formula	space group	theory	⟨γ⟩_Wulff [J/m²]	equilibrium crystal shape (ECS) flatness	crystal elongation from the Wulff construction	formation energy at a particle size of 5 nm [eV/atom]
alpha-Sr3P2O8	R-3m, rhombohedral	DFT-r2SCAN	0.81	1.4	1	-3.075